Calculated properties

compound  space group  case  functional  result
GeSbS  Pnna  at 300 K  r²SCAN+rVV10  median group velocity of heat-carrying phonons along the direction of lowest thermal conductivity 1.0 km/s; median relaxation time τ of the heat carriers in the most thermally resistive direction 110 ps
zirconium nickel arsenide Zr3Ni4As4  I-42m  -  DFT (r2SCAN)  distance to the convex hull 73 meV per atom; crystal binding energy relative to isolated atoms 5.11 eV per atom; density 7.01 g/cm3
PdP2O7  P2_1/c  -  DFT (r2SCAN)  distance to the convex hull 0.0 meV per atom; crystal binding energy relative to isolated atoms 4.79 eV per atom; density 3.86 g/cm3
rhombohedral elemental phosphorus  -  -  r²SCAN+rVV10  imaginary part of the interband dielectric function at 3 eV 33; imaginary part of the interband dielectric function at 5 eV 12